Compound & Functional & Result \\
\hline
P213 PdGa(111) on P-3m1 CaZn2P2(0001) & r2SCAN+rVV10 & shortest distance across 2.44 Å; interface dipole 0.31 eV \\
cubic Y2C3(110) on orthorhombic Au2O3(110) & r2SCAN+rVV10 & shortest distance across 2.09 Å; interface dipole -2.90 eV \\
orthorhombic PbCl2(001) on SiO2(110) (I-42d) & r2SCAN+rVV10 & shortest distance across 2.05 Å \\
monoclinic TaTe2(20-1) on orthorhombic ZrSi2(010) & r2SCAN+rVV10 & shortest distance across 2.83 Å; contact potential 1.52 eV \\
cubic Ti3AlN(110) on cubic ZnSe(110) & r2SCAN+rVV10 & shortest distance across 2.44 Å; interface dipole -1.14 eV \\
P4mm BaTiO3(100) on Pca21 PtGeSe(100) & r2SCAN+rVV10 & shortest distance across 1.80 Å \\
hexagonal Mo2GaC(0001) on cubic K2SiF6(110) & r2SCAN+rVV10 & shortest distance across 2.22 Å; interface dipole 1.86 eV \\
hexagonal La(0001) on orthorhombic Ca3SiO(110) & r2SCAN+rVV10 & shortest distance across 2.69 Å; interface dipole 0.91 eV \\
hexagonal Ti3Al(0001) on orthorhombic Si2N2O(010) & r2SCAN+rVV10 & shortest distance across 2.03 Å; interface dipole -0.134 eV \\
cubic BaO(100) on SiO2(001) (P41212) & r2SCAN+rVV10 & shortest distance across 1.59 Å \\
cubic Ag(100) on cubic MgS(100) & r2SCAN+rVV10 & shortest distance across 2.68 Å; interface dipole 0.728 eV \\
hexagonal TaSi2(10-10) on orthorhombic PbZrO3(100) & r2SCAN+rVV10 & shortest distance across 1.75 Å; interface dipole 0.61 eV \\
P-3m1 Sb2Te(0001) on R-3m RbSmS2(0001) & r2SCAN+rVV10 & shortest distance across 3.79 Å; interface dipole 1.97 eV \\
trigonal Sc2C(0001) on cubic TiN(100) & r2SCAN+rVV10 & shortest distance across 2.24 Å; contact potential 1.19 eV \\
tetragonal RuO2(100) on tetragonal ZnF2(110), coincidence cell 3 & r2SCAN+rVV10 & shortest distance across 1.96 Å; interface dipole -0.825 eV \\
P6/mmm TaB2(0001) on P-6m2 InSe(0001) & r2SCAN+rVV10 & shortest distance across 2.51 Å; interface dipole -0.139 eV \\
cubic Cu3NbSe4(100) on tetragonal SnO(001) & r2SCAN+rVV10 & shortest distance across 2.58 Å \\
cubic Nb(110) on rhombohedral Ag3AsS3(11-20) & r2SCAN+rVV10 & shortest distance across 2.39 Å; interface dipole -0.54 eV \\
Fm-3m Ag(110) on Pm-3m Ca3SnO(110) & r2SCAN+rVV10 & shortest distance across 2.70 Å; interface dipole 1.92 eV \\
P6/mmm TaB2(0001) on R-3m Ba3P2O8(0001) & r2SCAN+rVV10 & shortest distance across 3.44 Å; interface dipole 1.81 eV \\
R-3m Bi(01-15) on R-3m B6P(10-11) & r2SCAN+rVV10 & shortest distance across 2.35 Å; interface dipole -1.87 eV \\
cubic Pd(100) on cubic Cu2O(110) & r2SCAN+rVV10 & shortest distance across 2.23 Å; interface dipole 0.646 eV \\
orthorhombic PtSi(100) on cubic SrO(100) & r2SCAN+rVV10 & shortest distance across 1.68 Å; interface dipole 4.20 eV \\
trigonal SiO2(01-11) on tetragonal K2PdCl4(001) & r2SCAN+rVV10 & shortest distance across 2.54 Å \\